DFT results

Formula  Symmetry  Theory  Remark  Highest phonon wavenumber at q = 0 (without LO–TO splitting) [1/cm]
trigonal BiGeSbO6  P312  r²SCAN  without LO-TO splitting  694